| Formula | Symmetry | Functional | Result |
|---|---|---|---|
| Ba3Pt2ZrO9 | P63/mmc | DFT-r2SCAN | computed rate of change of the minimum vertical gap with the natural logarithm of volume -1.69 eV; bulk modulus under hydrostatic loading 138 GPa |
| Eu6TeO12 | R-3 | DFT-r2SCAN | computed rate of change of the minimum vertical gap with the natural logarithm of volume 0.07 eV; logarithmic volume derivative of the magnetic moment 0.13; bulk modulus under hydrostatic loading 139 GPa |
| Sc6CrO12 | R-3 | DFT-r2SCAN | computed rate of change of the minimum vertical gap with the natural logarithm of volume 0.46 eV; bulk modulus under hydrostatic loading 180 GPa |